First-principles data

HSE06 run on ruarsite (RuAsS) in P21/c, (010) surface, ending in AsS over 2 Ru, from the bulk band edges finished: surface EA = 4.2 eV
r2SCAN with HSE06 band edges run on chalcopyrite ZnSiAs2 in I-42d, Si vacancy (remark: further charges may be stable) finished: number of unpaired spins in charge state +2 = 0.00, number of unpaired spins in charge state +1 = 1, number of unpaired spins in charge state 0 = 0.00, number of unpaired spins in charge state -2 = 2, number of unpaired spins in charge state -3 = 1, number of unpaired spins in charge state -4 = 0.00
r2SCAN and HSE06 run on hexagonal Tb₃FeGaS₇ in P6₃, No. 173 finished: largest longitudinal component of the piezoelectric stress tensor in any direction = 1.04 C/m2, piezoelectric coefficient d33 maximized over crystal orientation = 13.5 pC/N, maximum piezoelectric strain constant in shear = 14.5 pC/N, absolute value of the hydrostatic piezoelectric charge coefficient = 4.8 pC/N, largest longitudinal open-circuit electric field per unit uniaxial stress = 86.0 mV m/N, highest electromechanical coupling constant K² (thickness mode) = 6.6 %
M06-SX run on hexagonal ordered Si₀.₅Sn₀.₅ in P-6m2, No. 187, under biaxial strain of -1% in the (0001) plane finished: calculated electronic band gap = 0.6 eV
r2SCAN run on orthorhombic K₂SmMoO₄(PO₄) in Ibca, No. 73 (remark: without LO-TO splitting) finished: highest-frequency Γ mode without LO–TO splitting = 1139 cm⁻¹
HSE06 run on rhombohedral LuRhF₆ in R-3, No. 148 finished: calculated electronic band gap = 4.5 eV
r2SCAN run on amorphous 93.6SiO₂–6.4La₂O₃ (mol%) (remark: a learned potential made the glass) finished: low-frequency dielectric constant = 6.304
r2SCAN run on amorphous 75.8TiO₂–24.2Ta₂O₅ (mol%) (remark: a learned potential made the glass) finished: low-frequency dielectric constant = 25.919
r2SCAN+rVV10 run on tetragonal Sr₂Ta₅O₉ in P4/mmm, No. 123 finished: magnetic moment per atom = 0.0 μ_B/atom
r2SCAN with HSE06 band edges run on orthorhombic ordered Ba₀.₇₅Sr₀.₂₅O in Cmmm, No. 65, N substitutional on O, Wyckoff position 4h (0.26, 0, 0.5) finished: E_ZPL (hole capture, initial charge -1) = 2.07 eV, lattice relaxation energy for hole capture by the -1 charge state = 0.83 eV, avg. phonon energy (h⁺ capture at q = -1) = 35 meV, lower bound on the electron–phonon coupling strength (Huang–Rhys S) for hole capture at defect charge -1 = 23.6, classical barrier for nonradiative hole capture in charge state -1 = 0.46 eV, luminescence band maximum for radiative capture of a hole by the defect with charge -1 = 1.24 eV
DD-r2SCANH run on triclinic C₁₆H₈N₂ in P-1, No. 2, under an applied pressure of 3 GPa finished: calculated min. direct gap = 2.531 eV
r2SCAN+rVV10 run on rhombohedral Mn₃PtS₈ in R-3m, No. 166, evaluated at temperature T = 300 K finished: lattice thermal conductivity κL in the a direction = 35 W m-1 K-1, b-axis lattice thermal conductivity = 35 W m-1 K-1, κ_lat (c axis) = 3.1 W m-1 K-1
G0W0 from r2SCAN (with r2SCAN's spin-orbit coupling added) run on monoclinic CsYCd₂Te₄ in C2/m, No. 12 finished: calculated minimum direct band gap (G0W0+SOC) = 2.81 eV, calculated energy of the minimum direct gap above Eg in G₀W₀ with SO coupling = 0.08 eV
r2SCAN run on tetragonal Ta₂MoO₆ in P4₂/mnm, No. 136 finished: formation energy from the elements = -2.7 eV/atom
r2SCAN + SOC run on trigonal ordered Cd₀.₅Zn₀.₅Se in P3m1, No. 156, p-type carriers finished: S (900 K, doping 1e+18 cm⁻³) = 657 μV K⁻¹, S (900 K, doping 1e+19 cm⁻³) = 464 μV K⁻¹, S (900 K, doping 1e+20 cm⁻³) = 277 μV K⁻¹, S (900 K, doping 1e+21 cm⁻³) = 125 μV K⁻¹
HSE06 run on rhombohedral Lu₆IrO₁₂ in R-3, No. 148 finished: optical permittivity ε_opt = 4.86, refractive index (RI) = 2.21, optical anisotropy Δn = 0.062, optical reflectivity at photon energies below Eg = 0.141, electronic polarisability = 32.5 Å³ per formula unit
r2SCAN run on hexagonal La₂AgAl₃ in P6₃/mmc, No. 194 finished: CIE 1976 lightness = 83, CIELAB red-green coordinate a* = -3, color parameter b* = 2, CIELAB chroma C* = 3
r2SCAN run on cubic Li₃Au in Fm-3m, No. 225, (100) face, terminated by half a plane of Li over LiAu finished: surface energy = 0.7 J m⁻²
r2SCAN run on tetragonal Rh₃IrZn₂ in P4/mmm, No. 123 finished: unscreened Drude ħω_p = 5.52 eV, smallest eigenvalue of the unscreened plasma frequency tensor = 4.22 eV, lowest plasmon energy = 22.14 eV, plasmonic quality factor −ε1/ε2 at 633 nm = 0.42, total solar absorptance of an opaque surface = 28 %, luminous transmittance of a 10 nm thick film = 15 %
PBEsol run on trigonal Al₂NP in P3m1, No. 156, under an applied pressure of 1.5 GPa finished: lowest zone-center optical phonon frequency (negative if imaginary) = 60.07 cm⁻¹
PBEsol run on rhombohedral InBiS₂ in R3m, No. 160 finished: formation energy from the elements = -0.3 eV/atom
r2SCAN run on CaFe2O4-type strontium scandate finished: dimensionless Fröhlich coupling strength for electrons = 2.41, stabilisation energy of the electron polaron = 191 meV, electron polaron mass = 1.5 m_0, hole Fröhlich coupling constant = 4.16, binding energy of the hole polaron = 341 meV
r2SCAN+rVV10 run on monoclinic Rb₃CeTb₂S₆ in C2/m, No. 12 finished: ΔE to next VB (same spin) = 1.98 eV, energy distance to the opposite-spin VBM = 1.95 eV
r2SCAN run on CuAgZn3 in Pnma finished: average QTAIM charge of Cu = -0.17 e, average QTAIM charge of Ag = -0.36 e, average QTAIM charge of Zn = 0.18 e
r2SCAN+rVV10 run on MoS3 in Pc finished: formation energy from the elements = -0.7 eV/atom [experiment: MoS3 (phase not stated): formation enthalpy -61 kcal/mol (298 K)]
PET-OMat-S+D3(BJ) (machine-learned potential) run on rhombohedral YScIn₂N₄ in R-3m, No. 166 (remark: without LO-TO splitting) finished: highest-frequency Γ mode without LO–TO splitting = 580 cm⁻¹
HSE06+D3(BJ) run on trigonal ordered WVS₂.₅Te₁.₅ in P3m1, No. 156, Mo substitutional on W (next to 6 Te), substitution level 1/6 finished: DOS near EF (about ±0.4 eV) = 0.111 states/eV per atom, spin polarisation near the Fermi level = 13.45 %, net spin magnetisation per cell = 6.079 Bohr magnetons, highest spin moment of any atom = 1.176 Bohr magnetons
r2SCAN run on inverse spinel magnesium orthostannate in Imma, No. 74 finished: volume = 12 Å³ per atom
r2SCAN run on alpha-calcium fluoride finished: γ_(001) for the most stable termination = 0.937 J m⁻²
r2SCAN+U run on monoclinic Li₂NiRh₂O₆ in C2/m, No. 12 finished: shortest Ni–O distance = 1.94 angstrom, shortest Rh–O distance = 1.97 angstrom, shortest Li–O distance = 2.13 angstrom
r2SCAN with HSE06 band edges run on monoclinic InAl₂P₃ in Cc, No. 9, P antisite on the Al site, lattice site 4a (0.0 0.42 1), growth environment most favourable for its incorporation finished: defect formation energy ΔHD,q (q = +2, EF = EV) = -0.62 eV, defect formation energy ΔHD,q (q = +1, EF = EV) = 0.62 eV, defect formation energy ΔHD,q (q = 0, EF = EV) = 2.10 eV, defect formation energy ΔHD,q (q = -1, EF = EV) = 4.26 eV, defect formation energy ΔHD,q (q = -2, EF = EV) = 6.83 eV
r2SCAN run on monoclinic Ti₃S₄ in C2/m, No. 12 (remark: the magnetic order is undecided) finished: max. atomic moment = 0.71 Bohr magnetons, saturation magnetization = 0.12 T, modulus of the electron spin polarization P(EF) = 34 %, ferromagnetic stabilization energy relative to the lowest competing magnetic order = 1 meV per magnetic atom